DFT results

Formula	Functional	Remark	Hole barrier [eV]
amorphous HfO2–crystalline NbZrC2 interface, interfacial oxygen 4.5 nm⁻²	r2SCAN with HSE06 band edges	a learned potential made the glass; doubtful	4.282
amorphous Hf0.7Si0.3O1.45N0.36 on a GaN substrate	r2SCAN with hybrid band edges	a learned potential made the glass	-0.006